Calculated properties

PBEsol predicts that In5P2As2Sb (Imm2) has a lowest optical phonon at the zone centre (negative if imaginary) of 33.03 cm⁻¹, a mean linear thermal expansion coefficient at 300 K of 3.878 10⁻⁶/K, a mean Grüneisen parameter at 300 K of 0.474, a heat capacity at constant pressure at 300 K of 235.0 J/(mol K) and an entropy at 298.15 K of 384.0 J/(mol K).

r2SCAN predicts that Ca2AuZn4Ga3 (P-4m2) has an energy above hull of 49 meV/atom, a cohesive energy of 2.61 eV/atom, a states at Fermi level of 0.39 per eV per atom, an unenhanced Sommerfeld coefficient of 9.3 mJ/(mol K²), a density of 6.53 g/cm³ and a formation energy with spin-orbit coupling of -0.415 eV/atom.

r2SCAN+rVV10 predicts that NpSe3 (P21/m) has an energy above hull of 14 meV/atom, a cohesive energy of 4.49 eV/atom, a states at Fermi level of 0.10 per eV per atom, an unenhanced Sommerfeld coefficient of 0.96 mJ/(mol K²), a density of 7.26 g/cm³ and a formation energy with spin-orbit coupling of -1.224 eV/atom.

r2SCAN gives LaY5P6 (C2/m) an energy above hull of 16 meV/atom, a cohesive energy of 5.59 eV/atom, a states at Fermi level of 0.07 per eV per atom, an unenhanced Sommerfeld coefficient of 1.9 mJ/(mol K²) and a density of 4.48 g/cm³.

r2SCAN gives LaIrGa (Pnma) an energy above hull of 0.0 meV/atom, a cohesive energy of 5.48 eV/atom, a states at Fermi level of 0.62 per eV per atom, an unenhanced Sommerfeld coefficient of 4.41 mJ/(mol K²), a density of 10.64 g/cm³ and a formation energy with spin-orbit coupling of -0.839 eV/atom.

r2SCAN+U gives CrZrSbO6 (P42nm) a vibrational entropy (50 K) of 5.4 J/(mol K), a vibrational entropy (100 K) of 28.8 J/(mol K), a vibrational entropy (200 K) of 90.0 J/(mol K), a vibrational entropy (298 K) of 147.6 J/(mol K), a vibrational entropy (600 K) of 279.0 J/(mol K) and a vibrational entropy (1000 K) of 387.9 J/(mol K).

r2SCAN gives CrMn2GaN (P4/mmm) an energy above hull of 70 meV/atom, a cohesive energy of 3.91 eV/atom, a states at Fermi level of 0.41 per eV per atom, an unenhanced Sommerfeld coefficient of 4.80 mJ/(mol K²) and a density of 6.58 g/cm³.

r2SCAN predicts that Pd5Zn2Al (I4/mmm) has an energy above hull of 40 meV/atom, a cohesive energy of 3.99 eV/atom, a states at Fermi level of 0.30 per eV per atom, an unenhanced Sommerfeld coefficient of 5.68 mJ/(mol K²) and a density of 10.07 g/cm³.

r2SCAN gives MgTi3N (Pm-3m) a lowest optical phonon at the zone centre (negative if imaginary) of 196.4 cm⁻¹, a mean linear thermal expansion coefficient at 300 K of 7.112 10⁻⁶/K, a mean Grüneisen parameter at 300 K of 1.314, a heat capacity at constant pressure at 300 K of 107.45 J/(mol K) and an entropy at 298.15 K of 111.00 J/(mol K).

r2SCAN gives TaNb3V8 (P3m1) an energy above hull of 0.0 meV/atom, a cohesive energy of 5.47 eV/atom, a states at Fermi level of 0.85 per eV per atom, an unenhanced Sommerfeld coefficient of 24.0 mJ/(mol K²), a density of 7.98 g/cm³ and a formation energy with spin-orbit coupling of -0.082 eV/atom.

PBEsol+DMFT at 600 K with a fixed double counting predicts that Ta2C (Pbcn) has a magnetic ions' share of the states at the poorer edge of the gap by DMFT, taken as 0 if there is no gap or a wide band sets it of 0.00 % and an electronic heat capacity coefficient by DMFT of 2.28 mJ/(mol K²).

r2SCAN predicts that Ti12InSn3 (Pmmm) has an energy above hull of 3 meV/atom, a cohesive energy of 4.58 eV/atom, a states at Fermi level of 0.60 per eV per atom, an unenhanced Sommerfeld coefficient of 22.6 mJ/(mol K²), a density of 5.92 g/cm³ and a formation energy with spin-orbit coupling of -0.305 eV/atom.